DFT results

## N1 Ti3 Zn1 in No. 194
r2SCAN meta-GGA results
energy above the ground-state hull: 101 meV per atom
cohesive energy Ec: 4.97 eV/atom
N(EF): 0.30 per eV per atom
bare linear specific-heat coefficient γb: 3.55 mJ/(mol K²)
volumetric mass density: 5.43 g/cm³

## Cu2 Fe1 S8 Ti3 in No. 166
r2SCAN meta-GGA results
energy above the ground-state hull: 16 meV per atom
cohesive energy Ec: 4.72 eV/atom
N(EF): 0.41 per eV per atom
bare linear specific-heat coefficient γb: 13.4 mJ/(mol K²)
volumetric mass density: 3.90 g/cm³

## Rh1 Sc2 in No. 70
r2SCAN meta-GGA results
energy above the ground-state hull: 42 meV per atom
cohesive energy Ec: 5.19 eV/atom
N(EF): 0.76 per eV per atom
bare linear specific-heat coefficient γb: 5.40 mJ/(mol K²)
volumetric mass density: 5.33 g/cm³

## Au3 Zr2 in No. 139
r2SCAN meta-GGA results
energy above the ground-state hull: 64 meV per atom
cohesive energy Ec: 4.92 eV/atom
N(EF): 0.62 per eV per atom
bare linear specific-heat coefficient γb: 7.25 mJ/(mol K²)
volumetric mass density: 13.3 g/cm³
E_form (SOC): -0.619 eV/atom

## Au2 Ca1 Ge2 in No. 139
r2SCAN meta-GGA results
energy above the ground-state hull: 132 meV per atom
cohesive energy Ec: 3.70 eV/atom
N(EF): 0.47 per eV per atom
bare linear specific-heat coefficient γb: 5.55 mJ/(mol K²)
volumetric mass density: 9.24 g/cm³
E_form (SOC): -0.381 eV/atom
experiment: density 9.58 g/cm³ (ThCr2Si2 type, X-ray density, X-ray diffraction)

## B2 C3 Th2 in No. 58
r2SCAN meta-GGA results
energy above the ground-state hull: 0.0 meV per atom
cohesive energy Ec: 7.27 eV/atom
N(EF): 0.18 per eV per atom
bare linear specific-heat coefficient γb: 3.01 mJ/(mol K²)
volumetric mass density: 9.02 g/cm³
E_form (SOC): -0.536 eV/atom

## Bi1 Ca4 Pt1 in No. 15
r2SCAN meta-GGA results
energy above the ground-state hull: 104 meV per atom
cohesive energy Ec: 3.50 eV/atom
N(EF): 0.60 per eV per atom
bare linear specific-heat coefficient γb: 8.52 mJ/(mol K²)
volumetric mass density: 4.91 g/cm³
E_form (SOC): -0.764 eV/atom

## TbP in Fm-3m
r2SCAN meta-GGA results
energy above the ground-state hull: 0.0 meV per atom
N(EF): 0.08 per eV per atom
bare linear specific-heat coefficient γb: 0.38 mJ/(mol K²)
volumetric mass density: 6.82 g/cm³

## P2 Rh5 Sc2 in No. 123
r2SCAN meta-GGA results
energy above the ground-state hull: 17 meV per atom
cohesive energy Ec: 5.71 eV/atom
N(EF): 0.39 per eV per atom
bare linear specific-heat coefficient γb: 8.19 mJ/(mol K²)
volumetric mass density: 8.27 g/cm³

## Ag2 Fe1 La6 in No. 14
r2SCAN meta-GGA results
energy above the ground-state hull: 97 meV per atom
cohesive energy Ec: 3.80 eV/atom
N(EF): 1.07 per eV per atom
bare linear specific-heat coefficient γb: 22.77 mJ/(mol K²)
volumetric mass density: 6.49 g/cm³

## Hf2Rh5Al in Pbam
r2SCAN meta-GGA results
energy above the ground-state hull: 0.0 meV per atom
cohesive energy Ec: 6.45 eV/atom
N(EF): 0.53 per eV per atom
bare linear specific-heat coefficient γb: 10.08 mJ/(mol K²)
volumetric mass density: 12.37 g/cm³
E_form (SOC): -1.010 eV/atom

## As1 Sn1 Te3 in No. 11
r²SCAN+rVV10 results
energy above the ground-state hull: 36 meV per atom
cohesive energy Ec: 2.89 eV/atom
N(EF): 0.38 per eV per atom
bare linear specific-heat coefficient γb: 4.50 mJ/(mol K²)
volumetric mass density: 6.14 g/cm³
E_form (SOC): -0.081 eV/atom

## Al1 Au4 La1 Zn2 in No. 166
r2SCAN meta-GGA results
energy above the ground-state hull: 69 meV per atom
cohesive energy Ec: 3.53 eV/atom
N(EF): 0.32 per eV per atom
bare linear specific-heat coefficient γb: 6.08 mJ/(mol K²)
volumetric mass density: 11.73 g/cm³
E_form (SOC): -0.530 eV/atom

## Mn2CoInN in P4/mmm
r2SCAN meta-GGA results
energy above the ground-state hull: 140 meV per atom
cohesive energy Ec: 3.87 eV/atom
N(EF): 0.30 per eV per atom
bare linear specific-heat coefficient γb: 3.50 mJ/(mol K²)
volumetric mass density: 7.72 g/cm³

## Mo2 Ni9 Zn1 in No. 123
r2SCAN meta-GGA results
energy above the ground-state hull: 68 meV per atom
cohesive energy Ec: 4.57 eV/atom
N(EF): 0.96 per eV per atom
bare linear specific-heat coefficient γb: 27.1 mJ/(mol K²)
volumetric mass density: 9.53 g/cm³

## Fe1 Sc2 in No. 12
r2SCAN meta-GGA results
energy above the ground-state hull: 117 meV per atom
cohesive energy Ec: 4.21 eV/atom
N(EF): 0.75 per eV per atom
bare linear specific-heat coefficient γb: 5.28 mJ/(mol K²)
volumetric mass density: 4.00 g/cm³

## Al1 Ca1 Pd2 in No. 166
r2SCAN meta-GGA results
energy above the ground-state hull: 76 meV per atom
cohesive energy Ec: 4.25 eV/atom
N(EF): 0.42 per eV per atom
bare linear specific-heat coefficient γb: 3.92 mJ/(mol K²)
volumetric mass density: 5.83 g/cm³

## Mg3Pd4In2 in P-3m1
r2SCAN meta-GGA results
energy above the ground-state hull: 30 meV per atom
cohesive energy Ec: 3.56 eV/atom
N(EF): 0.35 per eV per atom
bare linear specific-heat coefficient γb: 7.38 mJ/(mol K²)
volumetric mass density: 7.91 g/cm³

## Cr5Mn4 in I4/mmm
r2SCAN meta-GGA results
energy above the ground-state hull: 41 meV per atom
cohesive energy Ec: 3.33 eV/atom
N(EF): 0.65 per eV per atom
bare linear specific-heat coefficient γb: 13.68 mJ/(mol K²)
volumetric mass density: 6.30 g/cm³

## Cl4 O1 Ru1 Tl1 in No. 12
r²SCAN+rVV10 results
energy above the ground-state hull: 45 meV per atom
cohesive energy Ec: 3.43 eV/atom
N(EF): 0.22 per eV per atom
bare linear specific-heat coefficient γb: 3.57 mJ/(mol K²)
volumetric mass density: 5.21 g/cm³
E_form (SOC): -0.959 eV/atom

## Ga1 Ir4 La2 Si3 in No. 115
r2SCAN meta-GGA results
energy above the ground-state hull: 21 meV per atom
cohesive energy Ec: 6.37 eV/atom
N(EF): 0.58 per eV per atom
bare linear specific-heat coefficient γb: 13.6 mJ/(mol K²)
volumetric mass density: 11.18 g/cm³
E_form (SOC): -1.040 eV/atom

## Bi1 La1 Pd2 Sn1 in No. 129
r2SCAN meta-GGA results
energy above the ground-state hull: 61 meV per atom
cohesive energy Ec: 4.34 eV/atom
N(EF): 0.39 per eV per atom
bare linear specific-heat coefficient γb: 4.60 mJ/(mol K²)
volumetric mass density: 9.56 g/cm³
E_form (SOC): -0.774 eV/atom

## C15 ZrFe2 in Fd-3m
r2SCAN meta-GGA results
energy above the ground-state hull: 0.0 meV per atom
cohesive energy Ec: 5.21 eV/atom
N(EF): 0.60 per eV per atom
bare linear specific-heat coefficient γb: 4.26 mJ/(mol K²)
volumetric mass density: 7.53 g/cm³
experiment: density 7614 kg/m³ (C15 Laves, polycrystal, theoretical density from lattice constant, XRD)

## ZrNbGe in Pnma
r2SCAN meta-GGA results
energy above the ground-state hull: 14 meV per atom
cohesive energy Ec: 6.10 eV/atom
N(EF): 0.51 per eV per atom
bare linear specific-heat coefficient γb: 3.63 mJ/(mol K²)
volumetric mass density: 7.64 g/cm³